FeI₂ (#12) by r2SCAN+U+rVV10 -> S_vib(50 K) 26.4 J/(mol K), S_vib(100 K) 62.7 J/(mol K), S_vib(200 K) 109.5 J/(mol K), S_vib(298 K) 138.3 J/(mol K), S_vib(600 K) 189.9 J/(mol K), S_vib(1000 K) 228.0 J/(mol K) [measured: FeI2 (P-3m1): standard entropy = 167.36 J/(mol K)]